Calculated properties

triclinic C13H10Cl2O3 (P-1) by r2SCAN+rVV10 → hole mass (at 18° from [11−1]) 3.1 m_e, hole mass (at 7° from [1−10]) 4.8 m_e, hole mass (at 5° from [111]) 32 m_e
orthorhombic Cu3ScO6 (Cmmm), evaluated at temperature T = 300 K by r2SCAN meta-GGA → median free path (heat carriers) 110 nm, median speed (heat carriers) 3.6 km/s, median lifetime (heat carriers) 24 ps
orthorhombic U(PO4)F (Pnma) by r2SCAN+U shifted to the HSE06 gap → refractive index at 589 nm (along a) 1.76, refractive index at 589 nm (along b) 1.76, refractive index at 589 nm (along c) 1.80
orthorhombic Ti4N3 (Cmmm) by r2SCAN meta-GGA → colour CIELAB (L*) 82, colour CIELAB (a*) 0.00, colour CIELAB (b*) 3, colour CIELAB (C*) 3
tetragonal ScFe2Ge2 (I4/mmm) by r2SCAN meta-GGA → permittivity at 633 nm (ε1) -1.4, permittivity at 633 nm (ε2) 18
monoclinic PdZr2Se6 (C2/m) by r2SCAN+rVV10 → colour CIELAB (L*) 66, colour CIELAB (a*) -3, colour CIELAB (b*) 5, colour CIELAB (C*) 5
orthorhombic Li2InSn (Pmmn) by r2SCAN meta-GGA → plasma frequency 5.89 eV, rms Fermi velocity 10.9 ×10⁵ m/s, resistivity times mean free path 16.6 ×10⁻¹⁶ Ω m², lowest plasma frequency 4.61 eV, highest plasma frequency 7.54 eV, resistivity times mean free path along best axis 11.5 ×10⁻¹⁶ Ω m²
ThSe2Cl2 (C2/m) by r2SCAN+rVV10 → energy above hull 31 meV/atom, cohesive energy 4.77 eV/atom, density 5.21 g/cm³, formation energy with spin-orbit coupling -1.891 eV/atom
rhombohedral K4HgAs2 (R-3m), evaluated at temperature T = 300 K by r2SCAN+rVV10 → frequency below which heat is carried (50%) 26 cm-1, frequency below which heat is carried (90%) 80 cm-1
orthorhombic Ca2PaPuO8 (Cmmm) by r2SCAN shifted to the HSE06 gap → calculated onset above band gap 0.24 eV, onset of direct absorption at 10 per μm 3.24 eV, direct absorption at 589 nm 0.00 per μm, efficiency of an ideal solar cell 0.5 μm thick by direct absorption 6.7 %
Gd3Pd6Sb5 (Pmmn), 155Gd Mössbauer spectrum by r2SCAN meta-GGA → mean isomer shift against a source in SmPd3 0.66 mm/s
tetragonal La3Fe2B2N3 (I4/mmm) by r2SCAN meta-GGA → log moment slope with log volume 1.26, hydrostatic bulk modulus 137 GPa
hexagonal MgZrAu (P-62m) by r2SCAN meta-GGA → interband ε2 (0.5 eV) 44, interband ε2 (0.75 eV) 38, interband ε2 (1 eV) 40, interband ε2 (1.25 eV) 36, interband ε2 (1.5 eV) 28, interband ε2 (2 eV) 19
tetragonal PTe (I4/mmm) by PET-OMat-S (machine-learned potential) → lowest optical phonon at the zone centre (negative if imaginary) 80.64 cm⁻¹
monoclinic SnTeS4 (P2/m) by r2SCAN+rVV10 (remark: has imaginary modes) → most imaginary phonon frequency -75 cm-1, highest phonon frequency 342 cm-1, highest longitudinal phonon frequency at gamma 339 cm-1
tetragonal Ag2MgSnSe4 (I-42m), 119Sn Mössbauer effect by r2SCAN+rVV10 → isomer shift against CaSnO3 or SnO2 (Sn) 1.65 mm/s, quadrupole splitting (Sn) -0.13 mm/s, field gradient Vzz (Sn) 1.61 ×10²¹ V/m², field gradient's asymmetry (Sn) 0.00